DFT-PBE gives Heusler VFe2Sn (remark: not the ground state; doubtful) a volume of the conventional unit cell (Z = 4) of 214.8 Å³.

DFT (r2SCAN) gives SrPdSn2Si in No. 107 a volume of the conventional unit cell of 234.7 Å³ and a number of formula units Z of 2.

r2SCAN+rVV10 predicts that CsAsBr4 in No. 12 has a volume of the conventional unit cell of 843.8 Å³, a number of atoms in the cell of 24 and a volume per atom of 35.16 Å³.

r2SCAN0 predicts that Y11Al20MoO48 in No. 22 has a volume of the conventional unit cell (Z = 4) of 3379 Å³.

HSE12s gives Sc2PdAu in No. 225 a volume of the conventional unit cell (16 atoms) of 301.2 Å³.

MACE-MPA-0 (machine-learned potential) predicts that Ge2SnSiO8 in No. 1 has a volume of the conventional unit cell of 217.1 Å³ and a number of formula units Z of 1.

EAM (force field) gives AuCu8 in I4/mmm a volume of the conventional unit cell (18 atoms) of 221.2 Å³.

BLYP gives CaAuAgGe2 in I-4m2 a volume of the conventional unit cell (Z = 2) of 227.1 Å³.

hybrid DFT (HSE06) gives Mg3InN in No. 221 a volume of the conventional unit cell (Z = 1) of 83.03 Å³.

DFT (r2SCAN) predicts that Li2Cu2O3 in No. 15 has a volume of the conventional unit cell (Z = 4) of 256.2 Å³.

hybrid DFT (HSE06) predicts that HgZnSe2 in No. 8 has a volume of the conventional unit cell of 209.9 Å³ and a number of formula units Z of 2.

DFT (LDA) predicts that CuCdGaS3 in No. 8 has a volume of the conventional unit cell of 237.3 Å³ and a number of atoms in the cell of 12.